Computed values

Calculations on B₅C₃₈N₅ (Cm) with DFT-r2SCAN yield a calculated VBM–CBM gap of 0.27 eV.